Au$_{3}$NiSn$_{4}$ in P$\bar{3}$m1, no. 164 by revPBE → cell volume (Z = 1) 181.8 Å³, volume per atom 22.73 Å³